Computed values

With HSE06 + spin-orbit coupling, we obtain for conduction electrons in monoclinic indium metaphosphate [Cc] a thermopower at 300 K for a doping level of 1e+18 cm⁻³ of -424 μV/K, a thermopower at 300 K for a doping level of 1e+19 cm⁻³ of -232 μV/K and a thermopower at 300 K for a doping level of 1e+20 cm⁻³ of -79 μV/K.

Calculations on an ultrathin sheet of rhombohedral AcFBrI [R3m] (3 layers) with TASK (remark: doubtful) yield a surface IP of 6.80 eV.

Calculations on cubic NpVF₆ [Fm3̄m] with r²SCAN+U yield a magnetic moment on the neptunium atom of 2.70 μB and a magnetic moment on the vanadium atom of 2.19 μB.

With r2SCAN, we obtain for tetragonal Sr₄PdPt [P4/mmm] a real dielectric function ε1(633 nm) of -11 and an imaginary part of the dielectric function at 633 nm of 13.

With SG4, we obtain for B substituting for Si (next to 3 Ge and 1 Si) in Sn3Ge5Si4 [Pm] (12.5% B) a mean density of states in a window of roughly ±0.4 eV centred on EF of 0.132 states/eV per atom.

Calculations on langasite-type La₃Ga₅ZrO₁₄ with r2SCAN yield a hydrostatic charge constant (dh) of 0.0 pC/N, a maximum shear piezoelectric coefficient of 5.2 pC/N and a maximum thickness-shear mode (TSM) coupling k² of 0.74 %.

Calculations on orthorhombic Ca₃AgAu₃ [Imm2] with r2SCAN yield a 11 component of the elastic stiffness tensor in Voigt notation of 58.9 GPa, a 12 component of the elastic stiffness tensor in Voigt notation of 45.5 GPa, a 13 component of the elastic stiffness tensor in Voigt notation of 31.1 GPa, a 22 component of the elastic stiffness tensor in Voigt notation of 87.7 GPa, a 23 component of the elastic stiffness tensor in Voigt notation of 56.2 GPa and a 33 component of the elastic stiffness tensor in Voigt notation of 98.6 GPa.

With r2SCAN, we obtain for MnRuRhSi [F-43m] a Mn 3d contribution to N(EF) in states per eV per Mn atom of 0.36, a Ru 4d contribution to N(EF) in states per eV per Ru atom of 0.55, a Rh 4d contribution to N(EF) in states per eV per Rh atom of 0.26 and a Si 3p contribution to N(EF) in states per eV per Si atom of 0.095.

Calculations on C4H10N16O8 [P-1] with r²SCAN+rVV10 yield an effective mass of electrons of 7.00 mₑ.

Calculations on F on S's site in Y4N2S3 [Pnnm] (site 4g at 0.3 0.8 0) with r²SCAN with HSE06 band edges (remark: further charges may be stable) yield a (0/+1) CTL below the CBM of 0.05 eV.

Calculations on monoclinic TaWTeSe₃ [Pm] with r²SCAN+rVV10 shifted to the HSE06 gap yield a long-wavelength refractive index of 5.12, an optical dielectric constant of 26.2, a n(589 nm) of 3.54, an optical anisotropy Δn in the long-wavelength limit of 2.371, a 589 nm birefringence of 0.902 and an energy at which direct absorption first reaches 1 per micrometre of 0.64 eV.

With r²SCAN+rVV10, we obtain for trigonal RbPbInBr₆ [P3̄1c] a calculated direct gap Eg^dir of 3.24 eV and a calculated energy gap including spin-orbit interaction of 3.03 eV.

Calculations on tetragonal CeOsSi [P4/nmm] with r2SCAN yield a 11 component of the elastic stiffness tensor in Voigt notation of 204 GPa, a 12 component of the elastic stiffness tensor in Voigt notation of 66.9 GPa, a 13 component of the elastic stiffness tensor in Voigt notation of 40.7 GPa, a 33 component of the elastic stiffness tensor in Voigt notation of 104 GPa, a 44 component of the elastic stiffness tensor in Voigt notation of 22.4 GPa and a 66 component of the elastic stiffness tensor in Voigt notation of 112 GPa.

With r2SCAN, we obtain for tetragonal La₂MoO₆ [I4₁/acd] a gravimetric heat capacity (T = 300 K) of 0.383 J/g·K.

Calculations on tetragonal Hf₅ScRu₄Ni₂ [I4/mmm] with MACE-MPA-0 (machine-learned potential) yield a B0 of 160 GPa.

Calculations on Nb4Co4SiGe3 [P-43m] with PET-OMat-S (machine-learned potential) (remark: without LO-TO splitting) yield a top zone-centre optical mode of 334 cm-1.